DFT results

Calculations on cubic La4RuIn12 (space group #229) with r2SCAN yield a bulk modulus of 64 GPa.
Calculations on La2InBi4 (space group P-4m2) with r2SCAN+rVV10 yield a mean Bader basin volume (La) of 24.8 Å³, a mean Bader basin volume (In) of 28.4 Å³ and a mean Bader basin volume (Bi) of 37.7 Å³.
With r2SCAN+U, we obtain for Li3BiMnO6 (space group C2) a calculated least direct gap of 2.65 eV and a calculated band gap with spin-orbit coupling of 2.57 eV.
Calculations on triclinic Ca4Al3CrSiBO14 (space group #1) with r2SCAN+U yield a largest longitudinal piezoelectric strain coefficient of 8.2 pC/N, a largest longitudinal piezoelectric stress coefficient of 0.71 C/m², a largest transverse coefficient e31,f of a clamped film of 0.70 C/m², a hydrostatic piezoelectric coefficient of 2.7 pC/N and a largest piezoelectric shear coefficient of 16.0 pC/N.
With r2SCAN+D3(BJ), we obtain for monoclinic Hg3Bi2S2Cl8 (space group #12) an electron effective mass of 1.43 m_e.
Calculations on hexagonal Zr2PtAl3 (space group #194) with r2SCAN yield a mean Bader basin volume (Zr) of 16.2 Å³, a mean Bader basin volume (Pt) of 32.1 Å³ and a mean Bader basin volume (Al) of 12.9 Å³.
Calculations on the (3 0 1) tetragonal FeIrAl2 surface (space group #139) with r2SCAN yield a work function of 4.56 eV.
Calculations on orthorhombic RbTbCdTe3 (space group #63) (300 K) with r2SCAN+rVV10 yield a frequency below which heat is carried in 100 nm grains (50%) of 34 cm-1 and a frequency below which heat is carried in 100 nm grains (90%) of 90 cm-1.